Calculated properties

triclinic BiTe2Cl4 (No. 2) / r²SCAN+D3(BJ) / unit-cell volume: 453.5 Å³ / number of atoms in the cell: 14
orthorhombic SiCO4 (No. 20) / DFT-PBE / unit cell volume (24 atoms): 253.5 Å³
rhombohedral KB2TaO6 (No. 148) / DFT-r2SCAN / conventional cell volume (hexagonal axes): 375.9 Å³ / number of formula units Z: 3 / volume per atom: 12.53 Å³
Ge3Si3N8 (P-6) / DFT-r2SCAN / conventional cell volume (14 atoms): 158.5 Å³
orthorhombic Ti2VC3 (No. 71) / PET-OMAD-S (machine-learned potential) / volume of the conventional unit cell (Z = 2): 113.7 Å³
rhombohedral NaAsCO (No. 160) / SevenNet-0 (machine-learned potential) (remark: doubtful: it relaxed to a cell whose proportions differ from the given one's by over 8%) / volume of the conventional unit cell (hexagonal axes, Z = 3): 437.7 Å³
orthorhombic Cr2Pd2AgAu3 (No. 69) / DFT-r2SCAN / cell volume: 517.4 Å³ / number of formula units Z: 4
hexagonal TbCr6Ge6 (No. 191) / DFT-PBE / unit-cell volume (13 atoms): 188.2 Å³
monoclinic C19H19FeN (No. 4) / r²SCAN+rVV10 / unit-cell volume (Z = 2): 718.4 Å³
tetragonal CaHg2 (No. 139) / DFT-r2SCAN / unit cell volume (6 atoms): 149.8 Å³
tetragonal NaLi11Ag6BiSb5 (No. 115) / DFT-r2SCAN / unit cell volume: 447.8 Å³ / number of formula units Z: 1
rhombohedral Mg4Se3S (No. 160) / r²SCAN+rVV10 / unit-cell volume (hexagonal axes): 602.9 Å³ / number of formula units Z: 3 / volume per atom: 25.12 Å³